DFT results

ordered Ga0.75Al0.25P in #121 was studied in DFT (r2SCAN) (remark: signs depend on the cell's orientation), where its electronic term of the EO tensor element r63 equals 1.76 pm/V and its electronic term of the EO tensor element r41 equals 1.76 pm/V.

ordered CdTe0.5Se0.5 in #115 was studied in r2SCAN and r2SCAN+rVV10 (remark: signs depend on the cell's orientation), where its electronic term of the EO tensor element r51 equals -3.96 pm/V and its electronic term of the EO tensor element r13 equals -3.95 pm/V.